| Crystal | Space group | System | Theory | Result |
|---|---|---|---|---|
| Ni6AgCu | P-1 | - | HSE06 | computed bandgap 0.00 eV |
| Ca5Ti2N6 | P-1 | - | r2SCAN | mean atoms-in-molecules (AIM) charge on Ca 1.44 e; mean atoms-in-molecules (AIM) charge on Ti 1.92 e; mean atoms-in-molecules (AIM) charge on N -1.84 e |
| Sm2O2(CN2) | P-3m1 | oxygen vacancy diffusion, ion charge: -2, path: the easiest | HSE06 on a learned potential's paths | activation barrier for hopping 0.61 eV |
| MoTaC2 | P63/mmc | - | PBEsol | ρ(300 K) 29.8 uOhm cm |
| Ta2NbRh9 | P4/mmm | - | r2SCAN | σ_abs/V for a small spherical nanoparticle in water at λ = 400–700 nm 6.2 μm²/μm³; σ_abs/V for a small spherical nanoparticle in water at λ = 700–1350 nm 3.2 μm²/μm³ |
| C24H16CoN10Se2 | P-1 | - | r2SCAN+rVV10 | ΔE_f 0.09 eV atom⁻¹ |
| Zr2MoGe2 | P4/mbm | - | HSE06 | electronic density of states near the Fermi level (within about 0.2 eV) 0.243 states/eV per atom |
| Mn3Sb(PO4)6 | R3 | - | r2SCAN+U | DOS at the Fermi level 0.34 per eV per atom |
| Li2MgSiO4 | P21/c | at 600 K | r2SCAN | κ_L 5.3 W/(m K); lattice contribution to thermal conductivity in the isotopically pure limit 5.3 W/(m K); lattice thermal conductivity at a crystallite size of 100 nm 4.2 W/(m K); lattice contribution to the thermal diffusivity 1.5 mm²/s; volumetric heat capacity at constant volume 3.51 MJ/(m³ K); anharmonic phonon line width in % of frequency (heat-capacity-weighted average) 3.8 |
| Sr7V4Te12O41 | P-1 | - | r2SCAN | effective mass of holes at an angle of 29° to [1−1−1] 8.7 m_e; effective mass of holes at an angle of 7° to [1−11] 12 m_e; effective mass of holes at an angle of 21° to [110] 20 m_e |
| BeZn3S4 | I-42m | - | PET-OMat-S (machine-learned potential) | θ_D from the mean sound velocity 410.8 K |
| SbP4O12 | P21 | - | r2SCAN | 2p-projected electron count per O site in the occupied bands 4.8; barycentre of the filled part of the O 2p band referenced to the valence band edge E_v -4.38 eV |
| PtPd2NiGe4 | Pm | - | HSE12s | computed bandgap 0.00 eV |
| Yb4Ni10Ga21 | C2/m | - | r2SCAN | total DOS at the Fermi energy calculated with SOC 0.71 per eV per atom |
| BaAgInF6 | P312 | - | r2SCAN shifted to the HSE06 gap | static refractive index n(0) 1.48; clamped-ion dielectric permittivity ε(∞) 2.19; index of refraction at 589 nm 1.49; Δn(λ → ∞) 0.010; birefringence at a wavelength of 589 nm 0.011; Abbe no. 70 |
| Tl2Ag2NpSe4 | C2/m | - | r2SCAN+rVV10 | EFG V_zz (Tl) -3.95 ×10²¹ V/m²; asymmetry parameter of the electric field gradient at Tl 0.11; EFG V_zz (Ag) 0.82 ×10²¹ V/m²; asymmetry parameter of the electric field gradient at Ag 0.19 |